Simulation summary

According to r2SCAN, Sc$_2$AsP (Fd$\bar{3}$m) has a total spin moment of 0.00 μB/formula unit. According to r2SCAN, Co$_3$TiO$_8$ (P2$_1$/c) (remark: the magnetic order is undecided) has a total spin moment of 3.0 μB/formula unit. According to r2SCAN+U, FeO(OH) (I4/m) has a total spin moment of 0.00 μB/formula unit. At the r2SCAN level, LaMg$_4$O(BO$_3$)$_3$ (Cm) shows a total spin moment of 0.00 μB/formula unit. At the r2SCAN+U level, Zn$_2$FeInTi$_2$(PO$_4$)$_6$ (R3) (remark: the magnetic order is undecided) shows a total spin moment of 5.00 μB/formula unit. At the r2SCAN level, Nb$_3$Mo$_3$Re$_2$ (R32) shows a total spin moment of 0.00 μB/formula unit. At the r2SCAN level, La$_3$InC (Pm$\bar{3}$m) shows a total spin moment of 0.00 μB/formula unit. According to PBEsol, cobalt trifluoride (R$\bar{3}$c) (remark: other calculations of this phase find no net moment) has a total spin moment of 2.03 μB/formula unit.